Compound; Symmetry; Method; dNN(Cd–S) [Å]; dNN(Cd–Te) [Å]
Cd2TeS; I-42d, No. 122; r2SCAN+rVV10; 2.55; 2.81